Calculated properties

At the r2SCAN+rVV10 level, TlAgTiBr6 (space group P312, #149) shows a nearest-neighbour Ti–Br distance of 2.52 Å, a nearest-neighbour Ag–Br distance of 2.83 Å and a nearest-neighbour Tl–Br distance of 3.22 Å.
At the r2SCAN+rVV10 level, P-3m1 tantalum hemicarbide (01-11) on P4/mmm NbIr(100), coincidence cell 3 shows a work of separation per unit area of 4.57 J/m2, a minimum atom–atom distance between film and substrate of 2.11 Å and an interfacial contact potential of 0.0454 eV.
At the LAK level, MgY2Au (space group P4/mmm, #123) shows a formation energy of -0.51 eV per atom.
According to r2SCAN+rVV10, Fm-3m Ar(111) on R-3m SrNiF6(10-10) has a work of separation per unit area of 0.118 J/m2, a minimum atom–atom distance between film and substrate of 3.23 Å and an interface dipole potential step ΔV of -0.0291 eV.